Task: estimate the BEEF-vdW result for trigonal AcMnTeO$_{6}$ (P312) (remark: doubtful).
Answer: cell volume (Z = 1) 129.5 Å³

Task: estimate the PBE result for CuAu-I AlGaAs$_{2}$.
Answer: cell volume 94.60 Å³, number of atoms in the cell 4 and volume per atom 23.65 Å³

Q: What does rigid-ion Morse (force field) give for CoZn4O5 (Immm)?
A: The cell volume (20 atoms) is 182.9 Å³.

Q: What does PET-OMAD-S (machine-learned potential) give for HfZrC2 (C2/m)?
A: The cell volume is 199.8 Å³ and the number of formula units Z is 4.

Q: What does HSE06 give for trigonal Na$_{2}$Cu$_{8}$Se$_{5}$ (sodium copper selenide) (P3m1)?
A: The cell volume is 275.9 Å³, the number of atoms in the cell is 15 and the volume per atom is 18.39 Å³.

Task: estimate the RPBE result for monoclinic BaMgF$_{2}$I$_{2}$ (Cm).
Answer: cell volume 742.1 Å³ and number of formula units Z 4

Task: estimate the PBE result for monoclinic CdInS$_{2}$Br (C2/m).
Answer: cell volume (20 atoms) 505.3 Å³

Task: estimate the PBEsol result for cubic Al$_{4}$As$_{3}$Bi (P-43m).
Answer: cell volume 199.1 Å³ and number of formula units Z 1

Q: What does SevenNet-l3i5 (machine-learned potential) give for cubic copper (Cu) (Fm-3m)?
A: The cell volume (4 atoms) is 47.16 Å³ and the volume per atom is 11.79 Å³.

Q: What does LDA give for monoclinic In$_{2}$Ga$_{2}$AsSb$_{2}$P (Pm)?
A: The cell volume (8 atoms) is 215.0 Å³.

Q: What does PBE give for monoclinic Nb$_{2}$MoGe$_{2}$Si$_{4}$ (Cm)?
A: The cell volume is 269.8 Å³ and the number of atoms in the cell is 18.

Task: estimate the r2SCAN+SOC result for tetragonal YScSb (yttrium scandium antimonide) (P4/nmm).
Answer: cell volume 153.7 Å³ and number of formula units Z 2

Task: estimate the r2SCAN result for orthorhombic Li$_{7}$CuF$_{9}$ (lithium copper fluoride) (Fmm2).
Answer: cell volume (68 atoms) 597.0 Å³

Task: estimate the HSE06 result for tetragonal Ba$_{4}$SbTe$_{2}$Cl (I4/mmm).
Answer: cell volume 678.8 Å³, number of atoms in the cell 16 and volume per atom 42.43 Å³

Task: estimate the vdW-DF-cx result for perovskite lanthanum scandate.
Answer: cell volume 262.6 Å³ and number of formula units Z 4

Q: What does SCAN give for K2CdSiS4 (I-42m)?
A: The cell volume (16 atoms) is 382.3 Å³ and the volume per atom is 23.89 Å³.